DFT (r2SCAN) predicts that a (11-24)-oriented Lu<sub>2</sub>In surface (space group P6<sub>3</sub>/mmc) (remark: perhaps lowered by a distortion) has a surface formation energy of 1.15 J m-2. r2SCAN+rVV10 gives the (103) surface of Sr8Bi4OF2 (space group I4/mmm) (ending in half a plane of SrO over Sr) a surface formation energy of 0.79 J m-2. DFT (r2SCAN) predicts that the (221) surface of Li3CaYSiN4 (space group C2/m) has a surface formation energy of 0.85 J m-2. DFT (r2SCAN) predicts that a (01-11)-oriented Ca<sub>2</sub>SF<sub>2</sub> surface (space group P-3m1) has a surface formation energy of 0.47 J m-2. MACE-MPA-0 (machine-learned potential) predicts that the (110) surface of IrCo2Al (space group P4/mmm) (5.5 Å film) has a surface formation energy of 2.15 J m-2. DFT (r2SCAN) gives the (105) surface of YCo2Si2 (space group I4/mmm) (no spin) a surface formation energy of 2.01 J m-2. DFT (r2SCAN) gives a (11-20)-oriented zinc sulphide surface (space group P3m1) (top layer ZnS, then ZnS) a surface formation energy of 0.54 J m-2. r2SCAN+rVV10 predicts that a (100)-oriented BiInS surface (space group C2/m) (top layer S, then Bi) has a surface formation energy of 0.18 J m-2. r2SCAN+rVV10 gives a (10-11)-oriented Rb<sub>3</sub>K<sub>3</sub>Zn<sub>4</sub>Sn<sub>3</sub>Se<sub>13</sub> surface (space group R3m) (remark: may be polar) a surface formation energy of 0.31 J m-2. DFT (r2SCAN) predicts that a (011)-oriented BeB<sub>2</sub>C<sub>2</sub> surface (space group Pmmn) (top layer 2 C, then Be) has a surface formation energy of 2.27 J m-2. DFT (r2SCAN) predicts that a (110)-oriented MnFeCo<sub>2</sub> surface (space group Fm-3m) has a surface formation energy of 2.58 J m-2. DFT (LDA) predicts that a (100)-oriented Au<sub>4</sub>Ag<sub>3</sub>Sn<sub>2</sub> surface (space group C2/m) (8.7 Å thick layer) (remark: doubtful: it includes the strain energy of another functional's geometry) has a surface formation energy of 1.13 J m-2. DFT (r2SCAN) gives the (0001) surface of Cs2RbK6P3 (space group P-3m1) a surface formation energy of 0.19 J m-2. DFT (r2SCAN) gives a (001)-oriented TaW<sub>3</sub> surface (space group Cmcm) (top layer TaW<sub>3</sub>, then TaW<sub>3</sub>) a surface formation energy of 3.37 J m-2. MACE-MPA-0 (machine-learned potential) predicts that a (010)-oriented Ag<sub>5</sub>Sn surface (space group Cmmm) (18.1 Å thick layer) has a surface formation energy of 0.91 J m-2. r2SCAN+rVV10 predicts that a (112)-oriented Ag<sub>2</sub>CuSbTe<sub>4</sub> surface (space group I-42m) has a surface formation energy of 0.36 J m-2. r2SCAN+rVV10 gives a (10-1)-oriented monoclinic vanadium ditelluride surface (space group C2/m) (top layer Te, then V) a surface formation energy of 0.43 J m-2. DFT (r2SCAN) gives a (021)-oriented Ca<sub>7</sub>Ge<sub>3</sub>N<sub>2</sub> surface (space group Cmmm) a surface formation energy of 0.90 J m-2. r2SCAN+rVV10 gives a (0001)-oriented hafnium selenite surface (space group P-3) a surface formation energy of 0.15 J m-2. DFT (r2SCAN) gives the (121) surface of CaMnSb3 (space group Pbcm) a surface formation energy of 0.56 J m-2. DFT (r2SCAN) gives a (010)-oriented AgPtAsS<sub>2</sub> surface (space group Cmc2<sub>1</sub>) (top layer Ag, then S) a surface formation energy of 0.56 J m-2. DFT (r2SCAN) predicts that a (105)-oriented LaCuSb<sub>2</sub> surface (space group I4/mmm) has a surface formation energy of 0.74 J m-2. PET-MAD-S 1.6 (machine-learned potential) gives a (110)-oriented B19 TiPt surface (space group Pmma) (8.2 Å thick layer) a surface formation energy of 2.06 J m-2. DFT (r2SCAN) predicts that the (120) surface of orthorhombic NaTaO3 (space group Pnma) has a surface formation energy of 1.28 J m-2. DFT (r2SCAN) predicts that the (001) surface of Fe5Ga2Si (space group I4/mmm) (ending in Ga over 2 Fe) has a surface formation energy of 1.89 J m-2. r2SCAN+rVV10 predicts that the (120) surface of RbCdCl3 (space group Pnma) has a surface formation energy of 0.36 J m-2. DFT (r2SCAN) gives a (10-1)-oriented Ag<sub>3</sub>F<sub>8</sub> surface (space group P2<sub>1</sub>/c) (top layer a half-occupied layer of Ag, then AgF<sub>3</sub>) a surface formation energy of 0.32 J m-2. DFT (r2SCAN) gives a (110)-oriented AuAlS<sub>2</sub> surface (space group P2/c) (9.4 Å thick layer) a surface formation energy of 0.68 J m-2. vdW-DF2 gives a (10-10)-oriented La<sub>6</sub>RuSn<sub>2</sub> surface (space group P-62m) (21.8 Å thick layer) (remark: doubtful: it includes the strain energy of another functional's geometry) a surface formation energy of 0.63 J m-2. DFT (r2SCAN) predicts that a (21-31)-oriented La<sub>7</sub>Ti<sub>8</sub>O<sub>24</sub> surface (space group R32) has a surface formation energy of 1.32 J m-2. r2SCAN+rVV10 gives the (114) surface of Hg2SnGeAs4 (space group I-4) (remark: perhaps lowered by a distortion) a surface formation energy of 0.66 J m-2. DFT (r2SCAN) gives the (20-1) surface of BiAuO2 (space group C2/m) a surface formation energy of 0.35 J m-2.